DFT results

Task: estimate the Boltzmann equation in the hybrid HSE06 result for CuAl2Si2As5 in No. 5.
Answer: ratio of the best direction's lattice thermal conductivity to the worst's at 300 K by the Boltzmann equation in HSE06 1.13, lattice thermal conductivity in its worst direction at 300 K by the Boltzmann equation in HSE06 22.08 W/(m K), mean width of the phonons, as a share of their frequency, at 300 K by the Boltzmann equation in HSE06 0.45 % and mean lattice thermal conductivity in HSE06 at 300 K 23.5 W/(m K)

Q: What does Boltzmann equation in the hybrid HSE06+D3 give for thorium oxide telluride in No. 129 (remark: relaxed again to a c axis 17% shorter than its try's)?
A: The ratio of the best direction's lattice thermal conductivity to the worst's at 300 K by the Boltzmann equation in HSE06 is 1.89, the share of the lattice thermal conductivity that is tunnelling between modes at 300 K by the Boltzmann equation in HSE06 is 1.18 %, the mean width of the phonons, as a share of their frequency, at 300 K by the Boltzmann equation in HSE06 is 1.12 %, the lattice thermal conductivity in its worst direction at 300 K by the Boltzmann equation in HSE06 is 5.35 W/(m K), the mean lattice thermal conductivity at 300 K by the Boltzmann equation in HSE06 is 8.51 W/(m K) and the mean lattice thermal conductivity in HSE06 at 300 K in grains of 20 nm is 3.76 W/(m K).